| Formula | Space group | Theory | Volume [Å³ per atom] |
|---|---|---|---|
| Pd₂AgCd₃ | P4/mmm | r²SCAN | 17.6 |